Q: What does r²SCAN with HSE06 band edges give for TiSi on Si(001) (remark: this method failed its lab check)?
A: The Schottky barrier Φn is 0.47 eV and the Schottky barrier Φp is 0.65 eV.

Q: What does r²SCAN with HSE06 band edges give for the β-Ga₂O₃(001)/ErGa₂ interface (remark: this method failed its lab check; 4f levels left out)?
A: The Schottky barrier Φn is -0.12 eV and the Schottky barrier Φp is 4.30 eV.

Task: estimate the r²SCAN+rVV10 with HSE06 band edges result for a hexagonal AuSn(101̄0)/tetragonal BaSrTi₂O₆(110) [perovskite (100)] Schottky contact (remark: this method failed a lab check: a barrier's change between two metals on one substrate).
Answer: Schottky barrier Φn 0.152 eV and Schottky barrier Φp 3.15 eV

Task: estimate the r²SCAN+rVV10 with HSE06 band edges result for a cubic TmMg(100)/orthorhombic AlGaN₂(100) [wurtzite (11-20)] Schottky contact (remark: this method failed a lab check: a barrier's change between two metals on one substrate; 4f levels left out).
Answer: Schottky barrier Φn 2.11 eV and Schottky barrier Φp 2.28 eV

Q: What does r²SCAN+rVV10 with HSE06 band edges give for a cubic HoRh(100)/cubic CaO(100) Schottky contact, lattice match 2 (remark: this method failed a lab check: a barrier's change between two metals on one substrate; 4f levels left out)?
A: The Schottky barrier Φn is 1.82 eV and the Schottky barrier Φp is 3.49 eV.

Q: What does r²SCAN+rVV10 with HSE06 band edges give for a cubic Au(100)/orthorhombic SrSnO₃(010) Schottky contact (remark: this method failed a lab check: a barrier's change between two metals on one substrate)?
A: The Schottky barrier Φn is 1.27 eV and the Schottky barrier Φp is 2.30 eV.

Task: estimate the r²SCAN with HSE06 band edges result for the β-Ga₂O₃(100)/ScIn₃ interface (remark: this method failed its lab check).
Answer: Schottky barrier Φn -0.01 eV and Schottky barrier Φp 4.20 eV

Q: What does r²SCAN with HSE06 band edges give for Ta2B on AlN(0001) (remark: this method failed its lab check)?
A: The Schottky barrier Φn is 3.01 eV and the Schottky barrier Φp is 2.60 eV.

Task: estimate the r²SCAN with HSE06 band edges result for the α-Ga₂O₃(0001)/Zr₅Ge₃ interface (remark: this method failed its lab check).
Answer: Schottky barrier Φn 0.11 eV and Schottky barrier Φp 4.51 eV

Task: estimate the r²SCAN+rVV10 with HSE06 band edges result for a cubic LaPt₂(110)/cubic MgTe₂(110) Schottky contact (remark: this method failed a lab check: a barrier's change between two metals on one substrate).
Answer: Schottky barrier Φn 0.66 eV and Schottky barrier Φp 1.08 eV

Q: What does r²SCAN+rVV10 with HSE06 band edges give for single-layer h-BN supported on Au(110)?
A: The Schottky barrier Φn is 3.089 eV and the Schottky barrier Φp is 2.532 eV.

Q: What does r²SCAN with HSE06 band edges give for Hf2Si on F-terminated diamond(111) (remark: this method failed its lab check)?
A: The Schottky barrier Φn is 0.27 eV and the Schottky barrier Φp is 5.02 eV.

Task: estimate the r²SCAN with HSE06 band edges result for the O-terminated diamond(110)/CoAl interface (remark: this method failed its lab check).
Answer: Schottky barrier Φn 2.90 eV and Schottky barrier Φp 2.39 eV

Task: estimate the r²SCAN+rVV10 with HSE06 band edges result for a cubic TmAu(110)/cubic BaSnO₃(110) Schottky contact (remark: this method failed a lab check: a barrier's change between two metals on one substrate; 4f levels left out).
Answer: Schottky barrier Φn -0.544 eV and Schottky barrier Φp 3.13 eV

Task: estimate the r²SCAN+rVV10 with HSE06 band edges result for an orthorhombic ZrSi₂(010)/hexagonal GaN(101̄0) Schottky contact (remark: this method failed a lab check: a barrier's change between two metals on one substrate).
Answer: Schottky barrier Φn 0.48 eV and Schottky barrier Φp 2.72 eV

Task: estimate the r²SCAN+rVV10 with HSE06 band edges result for Sb(0001)/MgF₂(110).
Answer: Schottky barrier Φn 2.83 eV